Computed values

When 3R-molybdenum ditelluride is calculated with HSE06 + spin-orbit coupling, the intrinsic Seebeck coefficient at 600 K is -293 μV/K and the intrinsic Seebeck coefficient at 900 K is -194 μV/K.
When cubic LaYGaIn in F-43m, cubic is calculated with GGA-PBEsol (remark: without LO-TO splitting), the ω_max(Γ) is 137 cm⁻¹.
We ran r2SCAN meta-GGA on cubic BaSrCaWO6 in F-43m, cubic and found that its n-type DOS effective mass is 2.5 m₀, its effective DOS Nc (T = 300 K) is 9.9e+19 per cm³, its energy distance from the lowest conduction band to the next is 0.78 eV, its mh* is 2.4 m₀, its density-of-states mass md* for holes is 7.3 m₀ and its valence band effective density of states Nv at 300 K is 4.9e+20 per cm³.
When hexagonal Y2Pd6As3 in P-62m, hexagonal is calculated with r2SCAN meta-GGA, the PDOS(EF) of yttrium 4d orbitals per eV per atom of Y is 0.48, the PDOS(EF) of palladium 4d orbitals per eV per atom of Pd is 0.25, the PDOS(EF) of arsenic 4s orbitals per eV per atom of As is 0.031 and the PDOS(EF) of arsenic 4p orbitals per eV per atom of As is 0.30.
When tetragonal Mg8IrPd40Sb7 in I4/mmm, tetragonal is calculated with r2SCAN meta-GGA (remark: the magnetic order is undecided), the saturation magnetic polarisation Js is 0.03 T, the absolute value of the spin polarization at EF is 11 % and the energetic preference for ferromagnetism over the lowest-lying alternative ordering is 0.0 meV per magnetic atom.
When defect-spinel aluminum sulfide(110) is calculated with r2SCAN+rVV10, the surface energy γ is 0.53 J/m².
We ran r2SCAN+rVV10 on tetragonal SrCa2ZnN in P4/mmm, tetragonal and found that its colour parameter L* is 58, its CIELAB a* is 1, its b* is -14 and its C*ab is 14.
When orthorhombic C16H14O2 in P2_12_12, orthorhombic is calculated with HSE06 hybrid DFT, the computed electronic band gap is 4.24 eV.